Computed values

We ran r²SCAN on Ti3GaC (Pmmm) and found that its magnetic moment is 0.0 μB per atom.
When FeGe2 (iron digermanide) (C2/m, No. 12) is calculated with PBEsol, the magnetic moment is 0.1 μB per atom.
When TiW18O38 (C2/m, No. 12) is calculated with r²SCAN, the magnetic moment is 0.0 μB per atom.
When Y6Si2C (P2_1/c, No. 14) is calculated with r²SCAN, the magnetic moment is 0.4 μB per atom.
When 1T-vanadium(IV) telluride (P-3m1, No. 164) (spins ferromagnetic) is calculated with LDA, the magnetic moment is 0.0 μB per atom.
When MnFe3 (R-3m, No. 166) (+2.4% uniaxial strain along [0001], other dimensions held) is calculated with PBEsol, the magnetic moment is 1.8 μB per atom.
We ran LDA on ZrCo5 (F-43m) (-2.4% uniaxial strain along [111]) and found that its magnetic moment is 1.0 μB per atom.
When Y4As2Se3 (Cmcm, No. 63) is calculated with r2SCAN+rVV10, the magnetic moment is 0.0 μB per atom.
When BaPaBr6 (C2/m, No. 12) is calculated with r2SCAN+rVV10, the magnetic moment is 0.1 μB per atom.
We ran r²SCAN on KZnP (P6_3/mmc, No. 194) and found that its magnetic moment is 0.0 μB per atom.
When TlCaPO4·6H2O (Pmn2_1, No. 31) is calculated with r2SCAN+rVV10, the magnetic moment is 0.0 μB per atom.
We ran r2SCAN+rVV10 on Dy9S8F11 (C2/m, No. 12) (remark: 4f moments left out) and found that its magnetic moment is 0.0 μB per atom.
We ran r²SCAN on Na2ZrOsO6 (Fm-3m, No. 225) and found that its magnetic moment is 0.0 μB per atom.
We ran HSE06 on SnGeMnTe4 (Cm, No. 8) and found that its magnetic moment is 0.6 μB per atom.
When TiMn6Sn6 (P6/mmm, No. 191) is calculated with r²SCAN, the magnetic moment is 0.0 μB per atom.
When CrAsTe (P2_13, No. 198) is calculated with r²SCAN, the magnetic moment is 1.0 μB per atom.